| crystal | space group | method | result |
|---|---|---|---|
| RbLiAg₂Te₂ | #164 | PET-MAD-S 1.6 (machine-learned potential) | cell volume 168.7 Å³; number of atoms in the cell 6; volume per atom 28.11 Å³ |
| orthorhombic TlF | #57 | HSEsol | cell volume V (8 atoms) 172.2 Å³; volume per atom 21.53 Å³ |
| CsCl-type TiZn | - | PW91 | cell volume V 30.58 Å³; number of atoms in the cell 2 |
| MgCdZn₂S₄ | #121 | rMS-RPBEl | cell volume V (16 atoms) 357.5 Å³ |
| Cs₂AgCuBrCl₅ | #42 | SevenNet-l3i5 (machine-learned potential) | unit cell volume (Z = 4) 1213 Å³ |
| CsGa₇ | #166 | PBEsol | unit cell volume (hexagonal axes, Z = 6) 1103 Å³ |
| NOClF₄ | #108 | rVV10 | unit cell volume 397.3 Å³; number of formula units Z 4; volume per atom 14.19 Å³ |
| Co2NiBe6 | P-62m | r²SCAN | unit cell volume (Z = 1) 79.83 Å³ |